Compound  Space group  Theory  Bulk elastic modulus [GPa]
CaPdAu  Imma  DFT-PBEsol  106
Sr2PdGa3  P6_3/mmc  PET-MAD-S 1.6 (machine-learned potential)  52
HfSe5  Cmcm  PET-OMAD-S+D3(BJ) (machine-learned potential)  38
TiAg  Pm-3m  DFT-HSE06  104